Calculated properties

Q: What does DFT (r2SCAN) give for Ba2 O6 Pd1 Zr1 (space group Fm-3m) (at a temperature of 300 K)?
A: The 50% quantile of the κ$_{L}$-weighted phonon frequency distribution for a 100 nm grain size is 122 cm-1 and the 90% quantile of the κ$_{L}$-weighted phonon frequency distribution for a 100 nm grain size is 307 cm-1.

Q: What does DFT (r2SCAN) give for BaAg2Al5 (space group Immm)?
A: The elastic constant C$_{11}$ is 128 GPa, the elastic constant C$_{12}$ is 46.8 GPa, the elastic constant C$_{13}$ is 32.6 GPa, the elastic constant C$_{22}$ is 138 GPa, the elastic constant C$_{23}$ is 37.4 GPa and the elastic constant C$_{33}$ is 141 GPa.

Task: estimate the hybrid DFT (HSE06) result for Cu1 Y4 Zr1 (space group P4/mmm).
Answer: DOS within ~0.2 eV of E$_{F}$ 0.846 states/eV per atom

Task: estimate the r2SCAN+U result for Bi2 Mn1 O8 Pd3 (space group P-1).
Answer: elastic constant C$_{44}$ 65.8 GPa, elastic constant C$_{55}$ 58.8 GPa, elastic constant C$_{66}$ 43.7 GPa, elastic constant C$_{14}$ 14.5 GPa, elastic constant C$_{15}$ -11.9 GPa and elastic constant C$_{16}$ -0.8 GPa

Task: estimate the r2SCAN+rVV10 result for P63/mmc Tc(10-11) on I4/m Ga2Te5(101) (remark: this method failed a lab check: work of separation).
Answer: work of separation per unit area 3.40 J m⁻²

Q: What does DFT (r2SCAN) give for anatase-type tin dioxide (space group I4$_{1}$/amd)?
A: The G is 55.2 GPa, the Young's modulus is 149 GPa, the Poisson coefficient is 0.35, the ρ is 6.13 g/cm^3, the hydrostatic bulk modulus is 164 GPa and the universal elastic anisotropy (A$_{U}$) is 1.0.
Measurements on SnO2 (P42/mnm) find a shear modulus of 98 GPa (polycrystal, 293 K) and a Young's modulus of 263 GPa (298 K). Measurements on SnO2 (cassiterite, P42/mnm) find a density of 6.99 g/cm³ (gem-quality mineral) and a bulk modulus of 200 GPa (isothermal). Measurements on SnO2 (rutile, P42/mnm) find a Poisson's ratio of 0.294 (298 K, Hill average from single-crystal constants, ultrasonic pulse).

Task: estimate the r2SCAN+SOC result for As1 Cd1 Ge1 P1 (space group Cc) (remark: The undoped crystal's own electrons and holes change the coefficient by 10 μV/K or more up to 10¹⁸ per cm³ at 900 K, and the second set's often at heavier doping and lower temperature too. Those values hang on the gap, and on giving electrons and holes the same relaxation time. r2SCAN usually makes a gap too narrow. HSE06 gives these bands a gap of 1.06 eV).
Answer: S (undoped, τ ∝ 1/DOS, 600 K) -533 μV/K and S (undoped, τ ∝ 1/DOS, 900 K) -348 μV/K

Q: What does DFT (r2SCAN) give for Mg1 Pb1 S3 Se3 Sn4 (space group P2/m)?
A: The arithmetic mean of the Voigt and Reuss shear moduli is 28.42 GPa, the VRH Young's modulus is 70.97 GPa, the Γ-point frequency of the computational cell's topmost phonon branch is 231.8 cm-1, the Hill-averaged Poisson ratio is 0.249, the longitudinal sound speed in the polycrystalline material is 3.889 km/s and the polycrystalline shear wave velocity is 2.249 km/s.

Task: estimate the r2SCAN+rVV10 result for RbZnSbBr6 (space group P312).
Answer: computed energy band gap 3.2 eV

Q: What does r2SCAN+U give for Au3 Co4 O12 Y1 (space group Im-3)?
A: The band-gap shift per unit pressure is 4.8 meV/GPa, the computed change in band gap per unit volumetric strain is -1.13 eV, the computed direct-gap volume deformation potential a$_{V}$ is -0.99 eV and the hydrostatic bulk modulus is 238 GPa.

Task: estimate the r2SCAN+rVV10 with HSE06 band edges result for F-43m ScAuSn(110) on Fd-3m Si(110).
Answer: band offset VBM(ScAuSn) − VBM(Si) 0.468 eV and band offset CBM(ScAuSn) − CBM(Si) -0.493 eV

Q: What does DFT (r2SCAN) give for ScWMo (space group Imma)?
A: The bulk modulus is 179 GPa.

Q: What does r2SCAN+rVV10 give for H3 I1 S1 (space group R3m)?
A: The conduction-band effective mass parallel to the ab plane is 0.60 m₀ and the effective electron mass in the c direction is 1.1 m₀.

Task: estimate the r2SCAN+rVV10 result for I10 Ni1 Y6 (space group P-1).
Answer: E above hull 0.0 meV per atom, atomisation energy per atom 4.08 eV atom⁻¹, ρ 5.02 g/cm^3 and ΔH$_{f}$ (incl. SOC) -1.391 eV atom⁻¹

Task: estimate the DFT (r2SCAN) result for Cu3 Ga8 Pt2 (space group Cmmm).
Answer: product of resistivity and electron mean free path along the least favourable axis 14.7 ×10⁻¹⁶ Ω m²

Q: What does r2SCAN+rVV10 give for Ni3Bi2S2 (space group P1)?
A: The net magnetization is 0.0 Bohr magnetons per atom.